First-principles data

Cd$_{2}$AuGaTe$_{4}$ [I$\bar{4}$2m, no. 121]; r2SCAN+rVV10; E$_{hull}$: 42 meV/atom; energy of cohesion: 2.80 eV/atom; density: 6.51 g/cm³; SOC-corrected formation energy: -0.345 eV/atom